First-principles data

compound, space group, system, theory, remark, result, observed
pyrite-type manganese diselenide, "Pa-3, No. 205", on the r2SCAN structure, LAK, -, calculated smallest valence-to-conduction band separation at the same k-point 1.29 eV, -
Sr4GaRuO8, Cmmm, -, DFT-r2SCAN, -, E above hull 0.0 meV per atom; cohesive energy of the solid 5.32 eV atom⁻¹; ρ 5.66 g/cm³, -
L12 hafnium trialuminide, "Pm-3m, No. 221", -, DFT-r2SCAN, -, vibrational contribution to the free energy at 50 K 42 meV per atom; vibrational contribution to the free energy at 100 K 40 meV per atom; vibrational contribution to the free energy at 200 K 27 meV per atom; vibrational contribution to the free energy at 298 K 5 meV per atom; vibrational contribution to the free energy at 600 K -105 meV per atom; vibrational contribution to the free energy at 1000 K -310 meV per atom, -
Pt3Mo, "Pmmm, No. 47", -, SG4, -, mean atomic volume 14.9 Å³ per atom, -
AgAsS, "Pnma, No. 62", -, r2SCAN+rVV10, -, magnetization M 0.00 μB/atom, -
RhZnBi2O6, "R3, No. 146", -, DFT-r2SCAN, -, formation energy from the elements -1.20 eV atom⁻¹, -
Ba2NF, R-3m, holes, r2SCAN with spin–orbit coupling, "The undoped crystal's own electrons and holes change the coefficient by 10 μV/K or more up to 10¹⁹ per cm³ at 900 K, and the second set's often at heavier doping and lower temperature too. Those values, of which some even have their sign reversed, hang on the gap, and on giving electrons and holes the same relaxation time. r2SCAN usually makes a gap too narrow. HSE06 gives these bands a gap of 1.89 eV", highest power factor normalised by the relaxation time at 300 K 24 ×10¹⁰ W/(m K² s); highest power factor normalised by the relaxation time at 600 K 28 ×10¹⁰ W/(m K² s); highest power factor normalised by the relaxation time at 900 K 30 ×10¹⁰ W/(m K² s), -
a-Si0.81Mg0.19O0.417N0.929, -, -, r2SCAN with HSE06's shift, a learned potential made the glass, calculated optical band gap (Tauc) 4.99 eV; real part of the refractive index at 633 nm 1.888, -
EuBa3I8, "I4/mmm, No. 139", -, r2SCAN+rVV10, -, average Bader volume of Ba 29.1 Å^3; average Bader volume of Eu 23.6 Å^3; average Bader volume of I 51.1 Å^3, -
ordered Ta0.5Nb0.5W, "P4/mmm, No. 123", -, DFT-r2SCAN, -, calculated E_g 0.00 eV, -
C26H20B2Br2N4O4, "P-1, No. 2", -, r2SCAN+rVV10, -, VB1–VB2 splitting 0.07 eV, -
Rh3Dy2Si5, "Ibam, No. 72", -, DFT-r2SCAN, -, occupation n_5d per Dy atom 2.3; centroid of the occupied Dy 5d PDOS (E_F = 0) -2.98 eV; occupation n_4d per Rh atom 8.4; centroid of the occupied Rh 4d PDOS (E_F = 0) -3.50 eV; occupation n_3p per Si atom 2.7; centroid of the occupied Si 3p PDOS (E_F = 0) -4.03 eV, -
SrZnO2, R-3m, +1% biaxial strain in the (10-10) plane, DFT-PBEsol, without LO-TO splitting, highest phonon wavenumber at q = 0 (without LO–TO splitting) 747 1/cm, -
RaSr2OsO8, "P2/m, No. 10", -, DFT-r2SCAN, -, average net Bader charge per Ra atom 1.67 e; average net Bader charge per Sr atom 1.64 e; average net Bader charge per Os atom 2.90 e; average net Bader charge per O atom -0.98 e, -
scandium(III) sulfide (Sc2S3), "C2/c, No. 15", -, DFT-HSE06, -, unit-cell parameter a 6.495 Å; lattice parameter b 10.95 Å; cell parameter along the c axis 6.348 Å; ρ 2.912 g/cm³; mean distance to the closest neighbouring atom 2.534 Å; conventional unit cell angle β 109.9 deg, "Sc2S3 (orthorhombic, Fddd): density = 2.91 g/cm³ (298 K)"
PdNi3, "P63/mmc, No. 194", "double counting: fixed, bands: r2scan, kelvin: 600", r2SCAN+DMFT at 600 K with a fixed double counting, -, relative DMFT spectral weight of the magnetic ions at the poorer gap edge (taken as 0 for no gap or a gap set by a wide band) 0.00 %, -
body-centered cubic Na (110)/rhombohedral FeBO3 (10-14) interface, -, -, r2SCAN+rVV10, this method failed a lab check: work of separation, interface separation energy 1.53 J m-2, -
GaSe2, P1, -, DFT-r2SCAN, -, Kurtz–Perry effective second-harmonic generation coefficient d_KP 146 pm/V; max. d_SHG (all polarizations parallel) 328 pm/V; Miller's rule coefficient Δ 0.336 pm/V, -
Pu3UK4O12, "Immm, No. 71", -, r2SCAN shifted to the HSE06 gap, -, RI (long-wavelength limit) 2.24; high-frequency relative permittivity 5.03; index of refraction n for 589 nm light 2.54; long-wavelength refractive-index anisotropy 0.007; birefringence at 589 nm 0.079; direct absorption edge (α = 1 μm⁻¹) 2.22 eV, -
holmium monosulfide (HoS), "Fm-3m, No. 225", -, PBEsol with the coupling to phonons, -, γ 3.18 mJ/(mol K²), -
Ag5F7, "P-1, No. 2", -, DFT-r2SCAN, -, valence-band separation E_v1 − E_v2 within the VBM spin channel 0.03 eV, -
Pr2Tl, Pmmn, "(100) surface, ending in Pr2Tl over Pr2Tl", DFT-r2SCAN, -, vacuum work function 3.41 eV, -
ZnMn2As2, "P-3m1, No. 164", -, HSE06+D3, D3 may have made this false, spin moment at the Mn site 4.16 μB, -
IrCoCa2O6, "P-1, No. 2", -, DFT-r2SCAN, -, mean Co spin magnetic moment including the spin polarization it induces 3.01 μB; mean Ir spin magnetic moment including the spin polarization it induces 2.55 μB, -